First-principles data

According to r2SCAN+rVV10 with HSE06 band edges, M-LiTa3O8(010) contacted by tetragonal HfH2(112) (remark: this method failed a lab check: a barrier's change between two metals on one substrate) has an electron barrier of 0.91 eV and a hole barrier of 3.99 eV.

According to r2SCAN+rVV10, KHg(CN)2Cl·H2O (Pnma) has an electron density of states mass of 1.7 m_e, an effective density of conduction states at 300 K of 5.6e+19 per cm³, a distance to the next conduction band of 0.00 eV, a hole mass of 0.89 m_e, a hole density of states mass of 1.6 m_e and an effective density of valence states at 300 K of 4.9e+19 per cm³.